First-principles data

- Gd3Ir in Pnma, no. 62, (100)-oriented surface, terminated by 2 Gd over Ir: DFT (r2SCAN) displacement of surface gadolinium atoms away from the middle of the slab -0.27 Å
- PrOs4B4 in P42/n, (100) surface, ending in half a plane of Pr over Os: DFT (r2SCAN) displacement of surface praseodymium atoms away from the middle of the slab -0.23 Å
- K3H5P4O14 in C2/c, no. 15, (100)-oriented surface, terminated by half a layer of H over O: DFT (r2SCAN) displacement of surface hydrogen atoms away from the middle of the slab -0.67 Å
- CaSnO2S in P4mm, no. 99, (100)-oriented surface, terminated by half a layer of SnOS over CaO: DFT (r2SCAN) displacement of surface tin atoms away from the middle of the slab -0.27 Å, displacement of surface oxygen atoms away from the middle of the slab -0.04 Å, displacement of surface sulfur atoms away from the middle of the slab 0.16 Å
- orthorhombic SiS2, (110)-oriented surface, terminated by S over S and 2 Si: r²SCAN+rVV10 displacement of surface sulfur atoms away from the middle of the slab 0.05 Å
- monoclinic As2Se3, (021)-oriented surface, terminated by half a layer of Se over 2 As (out of As3Se2), Se (out of AsSe), AsSe (out of As2Se), Se, Se, As, half a layer of Se and 2 Se: r²SCAN+rVV10 displacement of surface selenium atoms away from the middle of the slab -0.13 Å
- cubic SrRuO3, (210)-oriented surface, terminated by half a layer of SrO over RuO2: DFT (r2SCAN) displacement of surface oxygen atoms away from the middle of the slab -0.17 Å, displacement of surface strontium atoms away from the middle of the slab -0.26 Å
- CaPtSb in Pnma, no. 62, (001)-oriented surface, terminated by PtSb over Ca: DFT (r2SCAN) displacement of surface antimony atoms away from the middle of the slab 0.12 Å, displacement of surface platinum atoms away from the middle of the slab -0.46 Å
- Pr5GeSi2 in I4/mcm, no. 140, (110)-oriented surface, terminated by half a layer of Pr2Ge2 over 2 Pr: DFT (r2SCAN) displacement of surface praseodymium atoms away from the middle of the slab 0.04 Å, displacement of surface germanium atoms away from the middle of the slab -0.32 Å
- monoclinic Bi2O3, (11-1)-oriented surface, terminated by O over Bi, Bi, O and BiO2: DFT (r2SCAN) displacement of surface oxygen atoms away from the middle of the slab -0.20 Å
- CHKN2 in P2_12_12_1, no. 19, (011)-oriented surface, terminated by H over NH: r²SCAN+rVV10 displacement of surface hydrogen atoms away from the middle of the slab 0.56 Å
- Al2SiO4F2 in Pnma, no. 62, (110)-oriented surface, terminated by half a layer of O over Al, O, O, SiF2, AlO, AlO, SiF2, O, O, Al, 2 O and Al: DFT (r2SCAN) displacement of surface oxygen atoms away from the middle of the slab -0.16 Å
- VO in Pmmn, no. 59, (010)-oriented surface, terminated by VO over VO: r²SCAN+U displacement of surface oxygen atoms away from the middle of the slab -0.01 Å, displacement of surface vanadium atoms away from the middle of the slab -0.04 Å
- Mn2InCr3Se8 in R-3m, no. 166, (10-10)-oriented surface, terminated by half a layer of Cr2Se4 over Se: DFT (r2SCAN) displacement of surface chromium atoms away from the middle of the slab -1.95 Å, displacement of surface selenium atoms away from the middle of the slab -0.19 Å
- CeCo2Si2 in I4/mmm, no. 139, (103)-oriented surface, terminated by Co over Si: DFT (r2SCAN) displacement of surface cobalt atoms away from the middle of the slab -0.27 Å
- SrCd2 in Imma, no. 74, (110)-oriented surface, terminated by Cd over Sr: DFT (r2SCAN) displacement of surface cadmium atoms away from the middle of the slab -0.25 Å